- ordered YTe0.25Se0.75 (Pm-3m, cubic): r²SCAN+rVV10 interband ε2 (0.5 eV) 6.4, interband ε2 (0.75 eV) 3.2, interband ε2 (1 eV) 2.3, interband ε2 (1.25 eV) 2.0, interband ε2 (1.5 eV) 2.0, interband ε2 (2 eV) 1.6
- MgAu12Al6 (R-3, rhombohedral): DFT-r2SCAN interband ε2 (0.5 eV) 143, interband ε2 (0.75 eV) 88, interband ε2 (1 eV) 53, interband ε2 (1.25 eV) 38, interband ε2 (1.5 eV) 25, interband ε2 (2 eV) 18
- Sr3In2Ge4 (C2/m, monoclinic): DFT-r2SCAN interband ε2 (3 eV) 21, interband ε2 (5 eV) 6.3
- CsMg4Mn6O15 (Im-3m, cubic): r²SCAN+U interband ε2 (0.5 eV) 19, interband ε2 (0.75 eV) 4.6, interband ε2 (1 eV) 2.3, interband ε2 (1.25 eV) 1.5, interband ε2 (1.5 eV) 1.2, interband ε2 (2 eV) 0.87
- ZrTi4N6 (Cmcm): DFT-r2SCAN interband ε2 (3 eV) 8.6, interband ε2 (5 eV) 9.4
- ordered Zr2Ga0.5Al0.5C (P-6m2, hexagonal): DFT-r2SCAN interband ε2 (0.5 eV) 26, interband ε2 (0.75 eV) 21, interband ε2 (1 eV) 21, interband ε2 (1.25 eV) 16, interband ε2 (1.5 eV) 22, interband ε2 (2 eV) 16
- La2RhBi4 (P-4m2, tetragonal): r²SCAN+rVV10 interband ε2 (3 eV) 11, interband ε2 (5 eV) 7.3
- Ca2Ni6AlSi (R-3, rhombohedral): DFT-r2SCAN interband ε2 (0.5 eV) 69, interband ε2 (0.75 eV) 35, interband ε2 (1 eV) 28, interband ε2 (1.25 eV) 26, interband ε2 (1.5 eV) 23, interband ε2 (2 eV) 17